{"formula": "hexagonal Ca₂CuZn₂Sb₃", "sg": "P6₃/mmc, No. 194", "xc": "r2SCAN+rVV10", "volume [Å^3/atom]": 24}
{"formula": "orthorhombic Pb(N₃)Br", "sg": "Pnma, No. 62", "xc": "r²SCAN", "nearest-neighbour N–N distance [Å]": 1.15, "NN Pb–N separation [Å]": 2.65, "NN Pb–Br separation [Å]": 3.01}
{"formula": "tetragonal AgPd₂Sn", "sg": "P4mm, No. 99", "xc": "PET-OMat-S (machine-learned potential)", "minimum optical phonon frequency ω_min at the Γ point (imaginary modes negative) [cm-1]": 73.04}
{"formula": "tetragonal BaLu₂As₂", "sg": "I4/mmm, No. 139", "xc": "r²SCAN", "intrinsic resistivity at 300 K [uOhm cm]": 91}
{"formula": "Ni6HfAl", "sg": "P-6m2", "xc": "rev-vdW-DF2", "E_f [eV/atom]": -0.4}
{"formula": "GdHoH2I4", "sg": "P-6m2", "xc": "r2SCAN+rVV10", "E_f [eV/atom]": -1.4}
{"formula": "orthorhombic RbLaZnS₃", "sg": "Cmcm, No. 63", "xc": "r2SCAN+rVV10", "mean Bader charge on rubidium atoms [e]": 0.83, "mean Bader charge on lanthanum atoms [e]": 1.92, "mean Bader charge on zinc atoms [e]": 0.84, "mean Bader charge on sulfur atoms [e]": -1.20}
{"formula": "cubic Rb₂LiGdCl₆", "sg": "Fm3̄m, No. 225", "xc": "r2SCAN+rVV10", "NN Li–Cl separation [Å]": 2.51, "NN Gd–Cl separation [Å]": 2.64, "NN Rb–Cl separation [Å]": 3.64}
{"formula": "tetragonal PuIrIn₅", "sg": "P4/mmm, No. 123", "xc": "r²SCAN", "g(E_F) [per eV per atom]": 0.52}
{"formula": "half-Heusler TiIrSn", "case": "(210) surface plane", "xc": "r²SCAN", "surface energy γ [J/m²]": 1.5}
{"formula": "tetragonal ordered BaMnSn₀.₇₅Ge₀.₂₅", "sg": "I4mm, No. 107", "xc": "r²SCAN", "remark": "not the ground state", "minimum optical phonon frequency ω_min at the Γ point (imaginary modes negative) [cm-1]": 59.98}
{"formula": "trigonal Ti₆O (101̄1)/orthorhombic ScSi (111)", "xc": "r2SCAN+rVV10", "work of interfacial separation [J/m²]": 3.10, "minimum interfacial distance [Å]": 2.41, "V_CPD [eV]": -0.506}
{"formula": "tetragonal HgCdGeSe₄", "sg": "I4̄, No. 82", "xc": "r2SCAN+rVV10 shifted to the HSE06 gap", "n(E ⊥ c) at 589 nm": 3.19, "real part of the refractive index for E ∥ c at 589 nm": 3.13}
{"formula": "monoclinic Co₆NiPt", "sg": "C2/m, No. 12", "xc": "r²SCAN", "elastic constant C44 [GPa]": 157, "elastic constant C55 [GPa]": 84.6, "elastic constant C66 [GPa]": 141, "elastic constant C15 [GPa]": -36.5, "elastic constant C25 [GPa]": -3.8, "elastic constant C35 [GPa]": 51.9}
{"formula": "orthorhombic Sr₃Cu₂O₅", "sg": "Immm, No. 71", "xc": "r²SCAN", "volume [Å^3/atom]": 14}
{"formula": "a-Ge₀.₂As₀.₀₇Se₀.₇₃", "xc": "HSE", "remark": "a learned potential made the glass", "calculated E_g excluding tail states [eV]": 2.324}